First-principles data

hexagonal GdPdGe (space group P-62m)
functional: r2SCAN meta-GGA
remark: another spin order may be lower
magnetic moment per formula unit: 7.18 μB

monoclinic K2AgAuCl6 (space group C2/m)
functional: r2SCAN+rVV10
net moment: 0.00 μB/formula unit

hexagonal Sc2CO (space group P6_3mc)
functional: r2SCAN meta-GGA
total magnetic moment: 0.00 μB/formula unit

tetragonal YScMg2 (space group P4/mmm)
functional: r2SCAN meta-GGA
total magnetic moment: 0.25 μB per formula unit

monoclinic Ba2AgZn3 (space group Cm)
functional: r2SCAN meta-GGA
total spin moment: 0.00 μB per formula unit

orthorhombic FeCoPdAu (space group Pmmm)
functional: DFT (PBEsol)
remark: another spin order may be lower
net magnetic moment: 5.10 μB/formula unit

CuPt-ordered In2SbAs (space group R3m)
functional: r2SCAN+rVV10
net moment: 0.00 μB per formula unit

HfTa2N5 (space group Cmcm)
functional: r2SCAN meta-GGA
remark: the magnetic order is undecided
net moment: 0.83 μB/formula unit